First-principles data

crystal  symmetry  method  result
rhombohedral ordered In0.75Ga0.25P0.25As0.75  R3m  GFN1-xTB (tight binding)  cell volume V (hexagonal axes, 24 atoms) 628.8 Å³
tetragonal Sr4As2O  P4/nmm  r2SCAN meta-GGA  volume of the conventional unit cell 403.9 Å³; number of atoms in the cell 14; volume per atom 28.85 Å³
monoclinic Na2BiCu4O8  P2/c  r2SCAN meta-GGA  unit cell volume 381.6 Å³; number of formula units Z 2
tetragonal TaRhIr2  P4/mmm  SevenNet-0 (machine-learned potential)  conventional cell volume (Z = 1) 60.18 Å³
triclinic SiGeO4  P1  SevenNet-l3i5+D3(BJ) (machine-learned potential)  unit cell volume 186.3 Å³; number of formula units Z 2
tetragonal C3H9In  P4_2/n  rVV10  cell volume (104 atoms) 1029 Å³
hexagonal ZrOsAs  P-62m  PET-OMAD-S (machine-learned potential)  volume of the unit cell 146.7 Å³; number of atoms in the cell 9
orthorhombic ordered Cs0.25Rb0.75HPo  Imm2  PET-MAD-S 1.6 (machine-learned potential)  volume of the conventional unit cell 837.0 Å³; number of atoms in the cell 24; volume per atom 34.87 Å³
Na2NpPuCl8  P2/m  r2SCAN+U  cell volume 352.4 Å³; number of formula units Z 1; volume per atom 29.37 Å³
rhombohedral Sc2RuBiO6  R3  DFT (PBE)  volume of the conventional unit cell (hexagonal axes, Z = 3) 383.5 Å³; volume per atom 12.78 Å³
tetragonal CdS2  P-42_1m  r2SCAN meta-GGA  unit-cell volume 134.4 Å³; number of atoms in the cell 6; volume per atom 22.40 Å³
tetragonal ordered AlAs0.8Sb0.2  I-4m2  PET-OMat-S (machine-learned potential)  volume of the conventional unit cell 496.1 Å³; number of atoms in the cell 20